DFT results

compound & symmetry & theory & min. optical phonon freq. at Γ (imag. as negative) [1/cm] \\
\hline
dichromium phosphide & #62 & PET-OMat-S (machine-learned potential) & 22.78 \\